the Tc-Pd-Pt compound Tc6PdPt (P-6m2) was studied in r2SCAN, where its energy above the convex hull equals 0.0 meV per atom, its energy of cohesion equals 6.12 eV/atom, its total density of states (TDOS) at EF equals 0.37 per eV per atom, its Sommerfeld constant without mass enhancement equals 6.96 mJ/(mol K²), its calculated density equals 12.89 g cm⁻³ and its ΔHf (incl. SOC) equals -0.198 eV/atom.
Within r2SCAN, the Hf-Ru-Sn compound Hf2Ru3Sn (P4/mmm) is found to have an energy above the convex hull of 92 meV per atom, an energy of cohesion of 6.46 eV/atom, a total density of states (TDOS) at EF of 0.23 per eV per atom, a Sommerfeld constant without mass enhancement of 3.24 mJ/(mol K²), a calculated density of 12.91 g cm⁻³ and a ΔHf (incl. SOC) of -0.657 eV/atom.
Within r2SCAN, the Ti-Ni-Rh compound Ti4NiRh (P4/mmm) is found to have an energy above the convex hull of 7 meV per atom, an energy of cohesion of 5.27 eV/atom, a total density of states (TDOS) at EF of 0.60 per eV per atom, a Sommerfeld constant without mass enhancement of 8.52 mJ/(mol K²) and a calculated density of 6.58 g cm⁻³.
Within r2SCAN, Rh2SnSb (rhodium tin antimonide) (Pmc21) is found to have an energy above the convex hull of 0.0 meV per atom, an energy of cohesion of 4.73 eV/atom, a total density of states (TDOS) at EF of 0.17 per eV per atom, a Sommerfeld constant without mass enhancement of 1.64 mJ/(mol K²), a calculated density of 9.99 g cm⁻³ and a ΔHf (incl. SOC) of -0.550 eV/atom.
Within r2SCAN, YCo4Si2 (yttrium cobalt silicide) (P42/mnm) is found to have an energy above the convex hull of 122 meV per atom, an energy of cohesion of 5.04 eV/atom, a total density of states (TDOS) at EF of 0.68 per eV per atom, a Sommerfeld constant without mass enhancement of 11.27 mJ/(mol K²) and a calculated density of 6.77 g cm⁻³.
W3Mn3B4 (tungsten manganese boride) (Amm2) was studied in r2SCAN, where its energy above the convex hull equals 13 meV per atom, its energy of cohesion equals 6.24 eV/atom, its total density of states (TDOS) at EF equals 0.29 per eV per atom, its Sommerfeld constant without mass enhancement equals 6.9 mJ/(mol K²), its calculated density equals 12.29 g cm⁻³ and its ΔHf (incl. SOC) equals -0.390 eV/atom.
Within r2SCAN, the Ni-Cu-Ga compound Ni2Cu5Ga (Pbam) is found to have an energy above the convex hull of 32 meV per atom, an energy of cohesion of 4.05 eV/atom, a total density of states (TDOS) at EF of 0.27 per eV per atom, a Sommerfeld constant without mass enhancement of 5.04 mJ/(mol K²) and a calculated density of 9.19 g cm⁻³.
MnNi5Rh2 (Pbam) was studied in r2SCAN, where its energy above the convex hull equals 49 meV per atom, its energy of cohesion equals 4.73 eV/atom, its total density of states (TDOS) at EF equals 1.04 per eV per atom, its Sommerfeld constant without mass enhancement equals 19.52 mJ/(mol K²) and its calculated density equals 9.70 g cm⁻³.
the La-Pd-In compound La5Pd6In11 (Cmmm) was studied in r2SCAN, where its energy above the convex hull equals 0.0 meV per atom, its energy of cohesion equals 3.99 eV/atom, its total density of states (TDOS) at EF equals 0.34 per eV per atom, its Sommerfeld constant without mass enhancement equals 17.6 mJ/(mol K²) and its calculated density equals 8.30 g cm⁻³.
the Sc-Co-In-Ga compound Sc5Co2In2Ga (P4/mbm) was studied in r2SCAN, where its energy above the convex hull equals 119 meV per atom, its energy of cohesion equals 4.12 eV/atom, its total density of states (TDOS) at EF equals 0.57 per eV per atom, its Sommerfeld constant without mass enhancement equals 13.4 mJ/(mol K²) and its calculated density equals 5.48 g cm⁻³.
ScZr2P3 (scandium zirconium phosphide) (Pnma) was studied in r2SCAN, where its energy above the convex hull equals 17 meV per atom, its energy of cohesion equals 5.85 eV/atom, its total density of states (TDOS) at EF equals 0.37 per eV per atom, its Sommerfeld constant without mass enhancement equals 5.16 mJ/(mol K²) and its calculated density equals 4.78 g cm⁻³.
Within r2SCAN+rVV10, La6PtSe2S3 (C2/m) is found to have an energy above the convex hull of 29 meV per atom, an energy of cohesion of 6.01 eV/atom, a total density of states (TDOS) at EF of 0.47 per eV per atom, a Sommerfeld constant without mass enhancement of 13.2 mJ/(mol K²), a calculated density of 6.65 g cm⁻³ and a ΔHf (incl. SOC) of -2.165 eV/atom.